## Ti4Si3Ge [Cmmm]
DFT-PBE results
unit cell volume (16 atoms): 242.5 Å³

## H₄FeNBr₃ [No. 173]
DFT-PBEsol results
unit cell volume: 288.1 Å³
number of formula units Z: 2

## HfTiGe₂ [No. 38]
vdW-DF2 results
remark: doubtful: this method may have relaxed the cell to another structure than the given one
unit cell volume (8 atoms): 154.7 Å³

## PbIn₂O₄ [No. 166]
DFT (LDA) results
unit cell volume (hexagonal axes, 21 atoms): 331.2 Å³

## BaSrZr₂O₆ [No. 123]
DFT-PBEsol results
remark: doubtful
unit cell volume: 143.1 Å³
number of formula units Z: 1

## Ca₂YTe₃ [No. 164]
r²SCAN+D3(BJ)-ATM results
unit cell volume: 183.5 Å³
number of atoms in the cell: 6
volume per atom: 30.59 Å³

## Li₅Cu₃Re₈O₃₂ [No. 3]
DFT (r2SCAN) results
unit cell volume (48 atoms): 1182 Å³

## CdZnW₂O₈ [No. 3]
DFT (LDA) results
unit cell volume: 137.1 Å³
number of atoms in the cell: 12
volume per atom: 11.43 Å³

## Ir₄P₄TeS₃ [No. 146]
r²SCAN+D3(BJ)-ATM results
unit cell volume (hexagonal axes, 36 atoms): 575.5 Å³

## Na₃CeBi₃Se₈ [No. 166]
r²SCAN+rVV10 results
unit cell volume (hexagonal axes): 1262 Å³
number of formula units Z: 3

## WMo [No. 74]
DFT-PBE results
unit cell volume: 127.1 Å³
number of formula units Z: 4

## Ca₃MgPAsI₂ [No. 6]
DFT-PBEsol results
unit cell volume: 226.3 Å³
number of formula units Z: 1